DFT results

1. Ru2CuAl (space group P4mm): HSE06 volume of the unit cell 51.56 Å³, number of formula units Z 1, volume per atom 12.89 Å³